crystal	symmetry	system	theory	remark	result
monoclinic BiSbTe3	P2/m	missing Te atom (v_Te), Wyckoff 2n, x = 0.28, y = 0.5, z = 0.36, optimum growth conditions for this defect to form	r2SCAN+rVV10 with HSE06 band edges	further charges may be stable	formation energy at the VBM for charge state +2 1.00 eV; formation energy at the VBM for charge state 0 1.45 eV
apatite-type Sr5V3O12Cl	-	-	r2SCAN	-	pressure coefficient dω/dp of the highest optical phonon 2.1 cm-1/GPa; Grüneisen parameter of the highest-frequency mode 0.13; lowest mode gamma of vibrations at 50 cm-1 or higher 0.05; bulk modulus 57 GPa
rhombohedral YMg2Pd4In	R-3m	-	r2SCAN	-	interband contribution to ε2 at 0.5 eV 47; interband contribution to ε2 at 0.75 eV 36; interband contribution to ε2 at 1 eV 27; interband contribution to ε2 at 1.25 eV 18; interband contribution to ε2 at 1.5 eV 20; interband contribution to ε2 at 2 eV 12
tetragonal Cr2Pt9Ge	P4/mmm	-	r2SCAN+SOC	-	m_orb(Cr) for M ∥ c 0.121 Bohr magnetons; Cr orbital moment for magnetization along the a axis 0.133 Bohr magnetons
rhombohedral BiZrS2	R-3m	-	r2SCAN	-	bare conduction-electron plasma energy Ep 5.33 eV; lowest unscreened intraband plasma energy over electric-field directions 4.30 eV; lowest plasmon excitation energy 8.17 eV; localized surface plasmon resonance quality factor −ε1/ε2 at 633 nm 0.12; solar energy absorption of an opaque layer 43 %; luminous transmittance of a 10 nm thick film 51 %
tetragonal LaSCl	P4/nmm	-	r2SCAN+SOC	-	energy separation of the spin-split valence bands 0.00 meV; spin-splitting parameter α of the valence band 0.00 eV Å; spin-splitting energy ΔE (CB) 0.00 meV; spin-splitting coefficient αCB 0.00 eV Å
monoclinic C2H6NaO3PSe	P21/c	-	r2SCAN+rVV10	-	H 1s orbital occupancy per atom 0.7; VBM-referenced center of mass of the occupied H 1s partial DOS -5.37 eV; C 2p orbital occupancy per atom 3.2; VBM-referenced center of mass of the occupied C 2p partial DOS -5.22 eV; P 3p orbital occupancy per atom 1.4; VBM-referenced center of mass of the occupied P 3p partial DOS -5.55 eV
orthorhombic Ca7SnN6	Ibam	temperature: 300 K	r2SCAN	-	κL along a 2.9 W m-1 K-1; lattice thermal conductivity along [010] 3.2 W m-1 K-1; phonon thermal conductivity parallel to c 2.4 W m-1 K-1
CaBe2N2	I4/mcm	at 600 K	r2SCAN	-	upper cut-off frequency enclosing 50% of the integrated spectral thermal conductivity κ(ω) for 100 nm grains 331 1/cm; upper cut-off frequency enclosing 90% of the integrated spectral thermal conductivity κ(ω) for 100 nm grains 615 1/cm
CrI3	R-3	at 600 K	r2SCAN+U+rVV10	-	median heat-carrier speed in the least thermally conductive direction 1.0 km s⁻¹; median lifetime of heat-carrying phonons along the direction of lowest thermal conductivity 12 ps
tetragonal Cs2SeI4	I4/mmm	-	PBEsol	-	lowest optical-branch frequency at the BZ center (negative for an imaginary mode) 13.67 1/cm; relative permittivity εr (electronic contribution, averaged over directions) 4.043; orientationally averaged refractive index in the long-wavelength limit 2.011
trigonal Mg2Al2S5	P-3m1	S-on-Al antisite defect (S_Al)	r2SCAN+rVV10 with HSE06 band edges	-	free-to-bound emission linewidth at 300 K (electron capture in charge state 0) 0.51 eV
SrAuAs	P-6m2	(11-20) surface, 11.0 Å film	r2SCAN+rVV10	-	density of electronic states g(E) within roughly 0.2 eV on either side of the Fermi level 0.166 states/eV per atom
monoclinic AgCr3O8	C2/m	-	r2SCAN+U shifted to the HSE06 gap	-	index of refraction at 589 nm for light polarized 33° from the c-axis 2.53; nb(589 nm) 2.67; refractive index n at 35° from [100] (λ = 589 nm) 2.92
CrSnS3	R-3	-	r2SCAN+rVV10	-	E_hull 65 meV per atom; cohesive energy (E_coh) 4.01 eV per atom; D_calc 4.23 g/cm³; spin-orbit-corrected formation energy per atom -0.722 eV per atom
tetragonal Mg2ZnWN4	I-42m	-	r2SCAN	-	electron DOS mass mde 0.82 m_0; effective density of states in the conduction band at 300 K 1.9e+19 per cm³; splitting between the lowest and second-lowest conduction bands 1.43 eV; hole effective mass 1.4 m_0; hole DOS mass mdh 3.9 m_0; hole effective density of states (Nv) at 300 K 1.9e+20 per cm³